First-principles data

ZrMo₂Mn₉ (Cm, no. 8); r2SCAN; D(E_F) 0.64 per eV per atom